LDA gives Ca$_{2}$Cr$_{2}$O$_{5}$ (Pbam) (remark: not the ground state) a magnetic moment per formula unit of 5.95 μB.

r2SCAN gives Rb$_{2}$CrSn$_{3}$O$_{9}$ (P6$_{3}$/mmc) (remark: another spin order may be lower) a magnetic moment per formula unit of 2.00 μB.